Formula; Symmetry; Case; Theory; Lattice thermal conductivity along the c axis at 300 K (BTE, HSE06) [W/(m K)]
Mg₁₂S₂₃; #143; temperature: 300; HSE06; 1.59
HfGeTe₄; #36; temperature: 300; HSE06+D3; 3.05